According to HSE06 + spin-orbit coupling, the Si/Si1−xSnx (x = 0.125) interface, strained to Si (001) has a calculated first layer's gap of 1.123 eV and a calculated second layer's gap of 0.600 eV.